Calculated properties

| formula | symmetry | functional | volume [Å³/atom] |
|---|---|---|---|
| PtSr2SbO6 | C2/m | DFT-r2SCAN | 14.1 |
| Ga2TeSSe | Cc | DFT-PBEsol | 28.1 |
| thallium(I) selenide | P-3m1 | PET-OMat-S (machine-learned potential) | 35.5 |
| Na4Mg3H10 | I4/mmm | DFT-r2SCAN | 11.7 |
| BaSrCu2Si2 | P-3m1 | N12 | 22.7 |
| InAl3Sb4 | I4/mmm | DFT-PBEsol | 24.3 |
| ordered MgYCuAs1.5P0.5 | Cm | DFT-HSE06 | 20.3 |
| BeGa2SnAs4 | I-4 | DFT-r2SCAN | 22.5 |
| Na2KAsS4 | I-42m | r2SCAN+rVV10 | 25.3 |
| Nb2HfCaO8 | I-4m2 | DFT-r2SCAN | 13.7 |
| GaMn4Hf | F-43m | DFT-r2SCAN | 14.4 |
| Cu2AgCs3Cl8 | C2/m | r2SCAN+U+rVV10 | 29.4 |